First-principles data

AlInP₂ (space group I4̄2d, no. 122) | r²SCAN | hole Fröhlich coupling constant 0.41 | dimensionless Fröhlich coupling strength for conduction electrons 0.32
AlIn₃As₄ (space group P4̄3m, no. 215) | r²SCAN | hole Fröhlich coupling constant 0.29 | dimensionless Fröhlich coupling strength for conduction electrons 0.088